Calculated properties

Within SOGGA, La2FeCoSn2N2 (P-4m2) (remark: doubtful: it includes the strain energy of another functional's geometry) is found to have an E_mix (ref. LaCoSnN and LaFeSnN, both P4/nmm) of 10.55 meV atom⁻¹.